Tl2PbFeBr6 [P-1] was studied in r2SCAN+U+rVV10, where its magnetic moment equals 0.00 μB/formula unit.